| formula | symmetry | system | method | remark | result |
|---|---|---|---|---|---|
| Y2Sc4C3S3 | C2/c | - | r2SCAN meta-GGA | - | calculated band gap 0.2 eV |
| ordered Hf$_{0.25}$Ti$_{0.75}$O$_{2}$ | Cm | -1% biaxial strain in the (001) plane | DFT (PBEsol) | - | calculated smallest direct gap 2.607 eV |
| GaAl3P2Sb2 | R3m | - | N12 | - | lowest optical phonon at the zone centre (negative if imaginary) 44.83 cm⁻¹ |
| Ti$_{3}$Nb | Amm2 | - | OFR2 | - | energy of formation 0.1 eV/atom |
| 1L-MoSi$_{2}$N$_{4}$/Cr(110) interface | - | - | r2SCAN+rVV10 | - | unrelaxed work of separation 0.901 J/m²; spacing 2.20 Å; work function of the contact 5.066 eV; change of vacuum level on adding the sheet -1.578 eV |
| C$_{8}$H$_{7}$BrO$_{2}$ | P2$_{1}$ | - | r2SCAN+rVV10 shifted to the HSE06 gap | - | refractive index at 589 nm (at 37° from a) 1.64; refractive index at 589 nm (along b) 1.86; refractive index at 589 nm (at 42° from c) 2.13 |
| YbF2 | P42/mnm | - | r2SCAN meta-GGA | - | mean Bader basin volume (Yb) 15.8 Å³; mean Bader basin volume (F) 17.4 Å³ |
| RhSn$_{4}$ | Ccce | - | r2SCAN meta-GGA | - | reflectance (450 nm) 64 %; reflectance (550 nm) 63 %; reflectance (633 nm) 62 %; reflectance (650 nm) 61 % |
| Cu$_{2}$(NO$_{3}$)$_{4}$·5H$_{2}$O | C2/c | - | r2SCAN+U+rVV10 | - | electrons per atom (filled shells, O 2p) 4.6; band centre from the valence band top (filled shells, O 2p) -3.76 eV |
| rhombohedral Al4C3 | R-3m | +1.2% uniaxial strain along [11-20] | DFT (PBEsol) | - | lowest optical phonon at the zone centre (negative if imaginary) 167.2 cm⁻¹; mean lattice thermal conductivity at 300 K 23.52 W/(m K); lattice thermal conductivity across the c axis at 300 K 24.00 W/(m K); lattice thermal conductivity along the c axis at 300 K 22.56 W/(m K); mean lattice thermal conductivity at 300 K with a single isotope of each element 23.56 W/(m K) |
| Ca$_{3}$Cr$_{2}$O$_{7}$ | Cmc2$_{1}$ | - | r2SCAN+U | - | elastic constant (C11) 266 GPa; elastic constant (C12) 134 GPa; elastic constant (C13) 113 GPa; elastic constant (C22) 258 GPa; elastic constant (C23) 109 GPa; elastic constant (C33) 250 GPa |
| SrRuTeO$_{6}$ | P312 | F$_{\mathrm{O}}$, 1 in 18 | AM05 | doubtful | calculated widest gap near the Fermi level 0.671 eV |
| KTlCoCl4 | P21/m | - | r2SCAN+U+rVV10 | - | Neel temperature 1.1 K; mean field temperature 3.6 K; Curie Weiss temperature -4.8 K |
| Ca$_{2}$Ni$_{2}$Ge$_{2}$N | C2/m | - | r2SCAN meta-GGA | - | states at the Fermi level per eV per atom of its element (Ca 3d) 0.28; states at the Fermi level per eV per atom of its element (Ni 3d) 0.79; states at the Fermi level per eV per atom of its element (Ge 4s) 0.042; states at the Fermi level per eV per atom of its element (Ge 4p) 0.46; states at the Fermi level per eV per atom of its element (N 2p) 0.56 |
| Hf3TiN | C2/m | dilute Cu solute | r2SCAN meta-GGA | - | heat of solution of Cu 1.36 eV; heat of solution of Cu at saturation 1.90 eV; change of volume by one atom of Cu 10.5 Å³; excess of the heat at saturation over that from the element 0.54 eV |
| HfS$_{3}$ | Cmcm | H$_{\mathrm{i}}$, in the growth that favours it most | r2SCAN+rVV10 with HSE06 band edges | further charges may be stable | formation energy with Fermi level at valence band top (charge +1) 0.62 eV; formation energy with Fermi level at valence band top (charge 0) 1.59 eV; formation energy with Fermi level at valence band top (charge -1) 2.41 eV |
| Ti$_{5}$ZnBi$_{3}$ | P6$_{3}$/mcm | - | r2SCAN meta-GGA | - | volume 19 Å³/atom |
| ordered Sr$_{0.25}$Ca$_{0.75}$HfO$_{3}$ | Pm | Li$_{\mathrm{Ca}}$, site 1b at 0.98 0.5 0.91, in the growth that favours it most | r2SCAN with HSE06 band edges | - | formation energy with Fermi level at valence band top (charge +2) 1.02 eV; formation energy with Fermi level at valence band top (charge 0) 1.97 eV; formation energy with Fermi level at valence band top (charge -1) 2.99 eV |
| ScSiO | R$\bar{3}$m | - | mBJ | - | hole mass (harmonic mean over directions) 1.298 m_e; median energy of the optical transitions 3.938 eV |
| In2Cr3F8 | P-1 | (001) surface, ending in In over F | r2SCAN+U+rVV10 | - | cleavage energy 15.9 meV/Å²; tensile surface stress averaged over directions 0.0 N/m |
| Mg$_{2}$ZnCrN$_{4}$ | I$\bar{4}$2m | n-type carriers | r2SCAN with spin–orbit coupling | The undoped crystal's own electrons and holes change the coefficient by 10 μV/K or more up to 10¹⁸ per cm³ at 900 K, and the second set's often at heavier doping and lower temperature too. Those values hang on the gap, and on giving electrons and holes the same relaxation time. r2SCAN usually makes a gap too narrow. HSE06 gives these bands a gap of 1.91 eV | Seebeck coefficient at 300 K (doping 1e+18 per cm³) -515 μV/K; Seebeck coefficient at 300 K (doping 1e+19 per cm³) -319 μV/K; Seebeck coefficient at 300 K (doping 1e+20 per cm³) -143 μV/K; Seebeck coefficient at 300 K (doping 1e+21 per cm³) -46 μV/K |
| Ra$_{2}$SbI | R$\bar{3}$m | - | HSE06 hybrid DFT | - | calculated band gap 1.7 eV |
| Mg2Pb3GeSn2Se8 | C2/m | - | r2SCAN meta-GGA | - | calculated band gap 0.3 eV |
| FeGeMoO$_{6}$ | P4$_{2}$nm | - | r2SCAN+U | - | volume 10 Å³/atom |